Simulation summary

| formula | symmetry | system | method | result |
|---|---|---|---|---|
| La2PdSi | P21/m, no. 11 | - | DFT-r2SCAN | energy above hull (E_hull) 44 meV atom⁻¹; cohesive energy per atom 4.95 eV/atom; Fermi-level density of states 0.58 per eV per atom; bare electronic specific heat coefficient γ 5.48 mJ/(mol K²); density ρ 6.47 g/cm3 |
| Fe2Zr2CSi2 | C2/m, no. 12 | (100) slab, film 7.9 angstroms in thickness | PBEsol+DMFT | γ 35.553 mJ/(mol K²) |
| Mg3In2Sn | P4/mmm, no. 123 | - | DFT-r2SCAN | energy above hull (E_hull) 68 meV atom⁻¹; cohesive energy per atom 2.31 eV/atom; Fermi-level density of states 0.36 per eV per atom; bare electronic specific heat coefficient γ 5.10 mJ/(mol K²); density ρ 5.09 g/cm3; energy of formation including the spin-orbit interaction -0.116 eV/atom |
| MgNiPt2 | P4/mmm | - | DFT-r2SCAN | energy above hull (E_hull) 19 meV atom⁻¹; cohesive energy per atom 4.95 eV/atom; Fermi-level density of states 0.57 per eV per atom; bare electronic specific heat coefficient γ 5.36 mJ/(mol K²); density ρ 13.91 g/cm3; energy of formation including the spin-orbit interaction -0.500 eV/atom |
| Y2Pd2Al | Immm, no. 71 | - | DFT-r2SCAN | energy above hull (E_hull) 24 meV atom⁻¹; cohesive energy per atom 4.90 eV/atom; Fermi-level density of states 0.57 per eV per atom; bare electronic specific heat coefficient γ 6.65 mJ/(mol K²); density ρ 6.64 g/cm3 |
| NiPtLi12 | P2/m, no. 10 | - | PBEsol+DMFT | γ 13.90 mJ/(mol K²) |
| Ba2MgSn7 | P-4m2 | - | DFT-r2SCAN | energy above hull (E_hull) 104 meV atom⁻¹; cohesive energy per atom 3.22 eV/atom; Fermi-level density of states 0.38 per eV per atom; bare electronic specific heat coefficient γ 9.0 mJ/(mol K²); density ρ 5.74 g/cm3; energy of formation including the spin-orbit interaction -0.355 eV/atom |
| TaTiCo6 | P4/nmm | 2 + 2 superlattice | PBEsol+DMFT | γ 44.984 mJ/(mol K²) |
| Y2RhAuIn4 | Amm2, no. 38 | - | DFT-r2SCAN | energy above hull (E_hull) 33 meV atom⁻¹; cohesive energy per atom 4.04 eV/atom; Fermi-level density of states 0.38 per eV per atom; bare electronic specific heat coefficient γ 7.12 mJ/(mol K²); density ρ 8.75 g/cm3; energy of formation including the spin-orbit interaction -0.712 eV/atom |
| Ta12O29 | C2/m, no. 12 | - | DFT-r2SCAN | heat capacity at 50 K and constant volume 119 J/(mol K); heat capacity at 100 K and constant volume 336 J/(mol K); heat capacity at 200 K and constant volume 627 J/(mol K); heat capacity at 298 K and constant volume 775 J/(mol K); heat capacity at 600 K and constant volume 939 J/(mol K); heat capacity at 1000 K and constant volume 992 J/(mol K) |
| TlCoUS3 | Cmcm | - | DFT-r2SCAN | heat capacity at 50 K and constant volume 55.2 J/(mol K); heat capacity at 100 K and constant volume 95.4 J/(mol K); heat capacity at 200 K and constant volume 130.2 J/(mol K); heat capacity at 298 K and constant volume 139.8 J/(mol K); heat capacity at 600 K and constant volume 147.0 J/(mol K); heat capacity at 1000 K and constant volume 148.8 J/(mol K) |
| CuAl:Au (2 Au_Cu per 10 Cu sites) | - | - | DFT-r2SCAN | relative volume of formation 0.923 %; formation enthalpy ΔH_f -0.274 eV/atom; energy above competing phases 0.035 eV/atom |